Calculated properties

r2SCAN gives W2TaN3 (space group P63mc, hexagonal) a formation energy of -0.33 eV/atom.
r2SCAN gives SrAgScSe3 (space group C2/m) a formation energy of -1.62 eV/atom.
r2SCAN gives BaPd4Si2 (space group P42/mnm) a formation energy of -0.60 eV/atom.
r2SCAN predicts that GaZn2Mg3Y3 (space group P-62m, hexagonal) has a formation energy of -0.38 eV/atom.